{"compound": "hexagonal CaAu₂", "space_group": "P6₃/mmc, no. 194", "method": "r2SCAN", "reflectance trough wavelength [nm]": 710, "reflectivity at the dip wavelength [%]": 44}
{"compound": "CsCd2F6", "space_group": "P-31m", "method": "r2SCAN", "reflectance trough wavelength [nm]": 600, "reflectivity at the dip wavelength [%]": 21}
{"compound": "tetragonal Sr₂Au₄Zn₃Si", "space_group": "P4̄m2, no. 115", "method": "r2SCAN", "reflectance trough wavelength [nm]": 670, "reflectivity at the dip wavelength [%]": 66}
{"compound": "rhombohedral Sc₈C₃ON₃", "space_group": "R3̄m, no. 166", "method": "r2SCAN", "reflectance trough wavelength [nm]": 600, "reflectivity at the dip wavelength [%]": 30}
{"compound": "trigonal Sr₃Au₄Zn₂In₂", "space_group": "P3̄m1, no. 164", "method": "r2SCAN", "reflectance trough wavelength [nm]": 460, "reflectivity at the dip wavelength [%]": 50}
{"compound": "hexagonal DyNiZn", "space_group": "P6̄2m, no. 189", "method": "r2SCAN", "reflectance trough wavelength [nm]": 540, "reflectivity at the dip wavelength [%]": 53}
{"compound": "tetragonal PrAuSb₂", "space_group": "P4/nmm, no. 129", "method": "r²SCAN+rVV10", "reflectance trough wavelength [nm]": 690, "reflectivity at the dip wavelength [%]": 51}
{"compound": "Sr2Y2Sn2O", "space_group": "I4/mmm", "method": "r2SCAN", "reflectance trough wavelength [nm]": 650, "reflectivity at the dip wavelength [%]": 35}